RbHg$_2$InI$_4$ (space group P1) by r²SCAN+rVV10 → formation energy -0.67 eV per atom
Co$_5$NiGe$_3$ (space group Pnma) by DFT-r2SCAN → bulk modulus 191 GPa
GaAl$_3$Sb$_4$ (space group Pmm2) by DFT-PBEsol → formation energy -0.12 eV per atom
tetragonal MgSiAs$_2$(001)/cubic InP(100) stack, coincidence cell 2 by r²SCAN+rVV10 → shortest distance across 2.26 Å